{"formula": "B2 CoFe", "sg": "No. 221", "xc": "r2SCAN+rVV10", "conventional cell volume (Z = 1) [Å³]": 22.62}
{"formula": "SnCu", "sg": "No. 129", "xc": "DFT-PBEsol", "conventional cell volume (Z = 2) [Å³]": 73.62, "volume per atom [Å³]": 18.41}
{"formula": "RbTl2Br4", "sg": "P2/m", "xc": "r2SCAN+rVV10", "conventional cell volume (7 atoms) [Å³]": 294.2}
{"formula": "anosovite-type Ta3N5", "xc": "optB88-vdW", "conventional cell volume (32 atoms) [Å³]": 409.6}
{"formula": "LiPdAl2", "sg": "Fm-3m", "xc": "WC", "conventional cell volume [Å³]": 223.5, "number of formula units Z": 4}
{"formula": "ZrNb2N3", "sg": "No. 71", "xc": "PET-MAD-S 1.6 (machine-learned potential)", "conventional cell volume [Å³]": 135.8, "number of formula units Z": 2}
{"formula": "VPtSi", "sg": "No. 216", "xc": "DFT-PBEsol", "conventional cell volume [Å³]": 192.1, "number of formula units Z": 4}
{"formula": "Mn5FeCr6N12", "sg": "Cmmm", "xc": "DFT-r2SCAN", "conventional cell volume [Å³]": 432.0, "number of formula units Z": 2, "volume per atom [Å³]": 9.000}
{"formula": "Ta6Mo5Zn", "sg": "No. 71", "xc": "DFT-r2SCAN", "conventional cell volume (24 atoms) [Å³]": 397.7}
{"formula": "Au2SiTe3", "sg": "Cmc21", "xc": "rVV10", "conventional cell volume [Å³]": 739.8, "number of atoms in the cell": 24}
{"formula": "NaPuCl6", "sg": "No. 225", "xc": "r2SCAN+U", "conventional cell volume [Å³]": 1207, "number of atoms in the cell": 32}
{"formula": "RuRh5", "sg": "No. 123", "xc": "DFT-r2SCAN", "conventional cell volume (Z = 1) [Å³]": 82.08, "volume per atom [Å³]": 13.68}
{"formula": "FePtAl2", "sg": "No. 123", "xc": "HSE12s", "conventional cell volume (4 atoms) [Å³]": 50.28}
{"formula": "ordered NaCdAs0.5P0.5", "sg": "No. 115", "xc": "DFT-r2SCAN", "conventional cell volume (6 atoms) [Å³]": 134.7}
{"formula": "S", "sg": "P3221", "xc": "revPBE+D3(BJ)", "conventional cell volume (3 atoms) [Å³]": 66.20}
{"formula": "MnPSe", "sg": "Pmn21", "xc": "DFT-PBEsol", "conventional cell volume [Å³]": 84.30, "number of formula units Z": 2}
{"formula": "MnIrO3", "sg": "R-3", "xc": "DFT-PBEsol", "remark": "not the ground state", "conventional cell volume (hexagonal axes) [Å³]": 314.8, "number of formula units Z": 6, "volume per atom [Å³]": 10.49}
{"formula": "MgCdS2", "sg": "I-42d", "xc": "revPBE", "conventional cell volume [Å³]": 404.1, "number of formula units Z": 4}
{"formula": "BaPt2Cd", "sg": "No. 166", "xc": "DFT-PBEsol", "conventional cell volume (hexagonal axes, 12 atoms) [Å³]": 302.6, "volume per atom [Å³]": 25.22}
{"formula": "Bi2SSeI2", "sg": "Pm", "xc": "HSE06+D3", "conventional cell volume [Å³]": 217.1, "number of formula units Z": 1}
{"formula": "RbW18Mo8Bi4", "sg": "No. 123", "xc": "DFT-r2SCAN", "conventional cell volume (Z = 1) [Å³]": 587.4}
{"formula": "Mg3Sc4Zr", "sg": "P4/mmm", "xc": "DFT-r2SCAN", "conventional cell volume [Å³]": 188.8, "number of atoms in the cell": 8}
{"formula": "ordered Ti2MnRh2AuAl0.5Ga1.5", "sg": "No. 42", "xc": "DFT-r2SCAN", "conventional cell volume [Å³]": 907.2, "number of atoms in the cell": 64, "volume per atom [Å³]": 14.18}
{"formula": "ZrPt2S4Se2", "sg": "No. 8", "xc": "r2SCAN+rVV10", "conventional cell volume [Å³]": 387.9, "number of atoms in the cell": 18, "volume per atom [Å³]": 21.55}
{"formula": "CoRuNi3Si10", "sg": "No. 44", "xc": "DFT-r2SCAN", "conventional cell volume (30 atoms) [Å³]": 395.2}
{"formula": "DyBi3O6", "sg": "No. 148", "xc": "DFT-r2SCAN", "conventional cell volume (hexagonal axes) [Å³]": 1037, "number of atoms in the cell": 60, "volume per atom [Å³]": 17.28}
{"formula": "BaVNiP2", "sg": "I-4m2", "xc": "DFT-PBEsol", "conventional cell volume (10 atoms) [Å³]": 186.6}
{"formula": "Cr4Mo3", "sg": "No. 12", "xc": "DFT-PBEsol", "conventional cell volume [Å³]": 182.8, "number of atoms in the cell": 14}
{"formula": "Tl2TiTeO6", "sg": "No. 146", "xc": "r2SCAN+rVV10", "conventional cell volume (hexagonal axes) [Å³]": 498.3, "number of formula units Z": 3, "volume per atom [Å³]": 16.61}
{"formula": "Pt3N", "sg": "No. 182", "xc": "DFT-PBEsol", "conventional cell volume (Z = 2) [Å³]": 107.5}
{"formula": "In2AsSb", "sg": "Pmm2", "xc": "DFT-PBEsol", "conventional cell volume (12 atoms) [Å³]": 375.9}
{"formula": "ordered Sr0.5Ca0.5HfO3", "sg": "No. 123", "xc": "DFT-PBEsol", "conventional cell volume (10 atoms) [Å³]": 136.3, "volume per atom [Å³]": 13.63}